With PBE+D3(BJ), we obtain for MoSeS (molybdenum sulfoselenide) (Pm, No. 6) a unit cell volume of 110.6 Å³ and a number of atoms in the cell of 6.
Calculations on Pb3S2Te (Cmcm, No. 63) with PET-OMat-S (machine-learned potential) yield a unit-cell volume (24 atoms) of 720.9 Å³.
With PBEsol, we obtain for LiTaO3 (Cmmm) a unit-cell volume (20 atoms) of 255.1 Å³.
With r²SCAN+rVV10, we obtain for palladium tin ruthenium telluride (Pd2SnRuTe6) (P2/m, No. 10) a unit cell volume of 739.2 Å³ and a number of atoms in the cell of 30.
Calculations on ordered RuTe1.25Se0.75 (R3, No. 146) with PET-OMat-S (machine-learned potential) yield a conventional cell volume (hexagonal axes, 36 atoms) of 748.4 Å³ and a volume per atom of 20.79 Å³.
With HSE06, we obtain for Rb2NaYbF6 (Fm-3m) a unit cell volume (40 atoms) of 700.0 Å³.
Calculations on ordered Y3Al0.5Ga0.5C (Fm-3m, No. 225) with MS-B86bl yield a unit cell volume of 935.9 Å³ and a number of atoms in the cell of 40.
Calculations on fcc cobalt metal with SevenNet-l3i5 (machine-learned potential) yield a conventional cell volume of 43.76 Å³ and a number of atoms in the cell of 4.